First-principles data

Crystal; Space group; Theory; Calculated E_g [eV]
GaAlN2; P-6m2; DFT (PBE); 1.93